vanadium(II) selenide (No. 62)
functional: PET-OMat-S (machine-learned potential)
cell volume (8 atoms): 128.9 Å³

TlCuCoWO6 (P-1)
functional: r²SCAN+U
cell volume: 277.6 Å³
number of atoms in the cell: 20
volume per atom: 13.88 Å³

ZnCd4S2Te3 (R3m)
functional: DFT-r2SCAN
cell volume (hexagonal axes): 892.6 Å³
number of formula units Z: 3

Cs2LiVS4 (No. 70)
functional: DFT (LDA)
cell volume: 1767 Å³
number of atoms in the cell: 64
volume per atom: 27.60 Å³

CaAu2ThO4 (No. 12)
functional: DFT-HSE06
cell volume (Z = 2): 286.4 Å³

CuSnBiTe (R3m)
functional: PET-MAD-S 1.6 (machine-learned potential)
cell volume (hexagonal axes, Z = 3): 379.6 Å³

ordered Cd0.5Zn0.5S (No. 160)
functional: PBE+U
cell volume (hexagonal axes): 277.9 Å³
number of atoms in the cell: 12

Ti3Ru4Al (No. 69)
functional: DFT-PBEsol
cell volume (32 atoms): 444.2 Å³

mixed-valence perovskite CsAuI3
functional: PBE+D3
cell volume: 814.0 Å³
number of atoms in the cell: 20
volume per atom: 40.70 Å³

Ta5Nb4Ru (No. 123)
functional: DFT-PBEsol
cell volume (10 atoms): 171.1 Å³
volume per atom: 17.11 Å³

GaAlS3 (No. 161)
functional: DFT (LDA)
cell volume (hexagonal axes, Z = 6): 513.3 Å³

Au6Zn2In (No. 12)
functional: DFT-r2SCAN
cell volume: 344.5 Å³
number of atoms in the cell: 18